PtSn2Hf2Se10 in Cm by r²SCAN => theoretical E_g^dir 1.246 eV
C6H15BrN3NaO3 in P31c by r2SCAN and r2SCAN+rVV10 (remark: signs depend on the cell's orientation) => electrooptic constant r51 -0.24 pm/V, electrooptic constant r11 -0.19 pm/V, electrooptic constant r33 -0.15 pm/V, electrooptic constant r13 -0.13 pm/V